At the r2SCAN+SOC level, Rb$_3$Y$_2$ScS$_6$ (space group No. 12) shows a valence-band spin-splitting energy of 0.00 meV, a valence-band spin-splitting constant of 0.00 eV Å, a conduction band spin-splitting energy of 0.00 meV and a conduction-band spin-splitting coefficient α of 0.00 eV Å.
At the r2SCAN+SOC level, AgTa(AsO$_4$)$_2$ (space group No. 164) shows a valence-band spin-splitting energy of 0.00 meV, a valence-band spin-splitting constant of 0.00 eV Å, a conduction band spin-splitting energy of 0.00 meV and a conduction-band spin-splitting coefficient α of 0.00 eV Å.
At the r2SCAN+SOC level, Ba5(BO3)3Cl (space group C2221) shows a valence-band spin-splitting energy of 0.00 meV and a conduction band spin-splitting energy of 0.00 meV.
At the r2SCAN+SOC level, RbAuC2 (space group P4/mmm) shows a valence-band spin-splitting energy of 0.00 meV, a valence-band spin-splitting constant of 0.00 eV Å, a conduction band spin-splitting energy of 0.00 meV and a conduction-band spin-splitting coefficient α of 0.00 eV Å.
According to r2SCAN+SOC, Sb2S3 (space group C2/m) has a valence-band spin-splitting energy of 0.00 meV, a valence-band spin-splitting constant of 0.00 eV Å, a conduction band spin-splitting energy of 0.00 meV and a conduction-band spin-splitting coefficient α of 0.00 eV Å.
At the r2SCAN+SOC level, Sb$_2$TeS$_2$ (space group No. 166) shows a valence-band spin-splitting energy of 0.00 meV, a valence-band spin-splitting constant of 0.00 eV Å, a conduction band spin-splitting energy of 0.00 meV and a conduction-band spin-splitting coefficient α of 0.00 eV Å.
According to r2SCAN+SOC, Li$_3$ReH$_8$ (space group No. 8) has a valence-band spin-splitting energy of 23 meV, a valence-band spin-splitting constant of 0.08 eV Å and a conduction band spin-splitting energy of 150 meV.
According to r2SCAN+SOC, C$_5$H$_4$N$_2$O$_4$Zn (space group No. 14) has a valence-band spin-splitting energy of 0.00 meV, a valence-band spin-splitting constant of 0.00 eV Å, a conduction band spin-splitting energy of 0.00 meV and a conduction-band spin-splitting coefficient α of 0.00 eV Å.